First-principles data

## monoclinic ZnGaAlSiN4 (space group Pc)
r2SCAN+rVV10 results
conventional cell volume (16 atoms): 168.3 Å³

## tetragonal Ge2SiC (space group P-4m2)
MACE-MPA-0 (machine-learned potential) results
remark: doubtful: it relaxed to a cell whose proportions differ from the given one's by over 8%
conventional cell volume: 63.94 Å³
number of atoms in the cell: 4

## La3Ni4Al7 (space group C2/m)
r2SCAN meta-GGA results
conventional cell volume (28 atoms): 511.6 Å³

## CdGa2PbAs4 (space group I-42m)
r2SCAN meta-GGA results
conventional cell volume: 418.6 Å³
number of formula units Z: 2